Computed values

Within r2SCAN+DMFT at 600 K, V3N2 in R-3c (remark: with mostly assumed scattering) is found to have a paramagnetic DMFT electronic thermal conductivity at 600 K of 21.8 W/mK.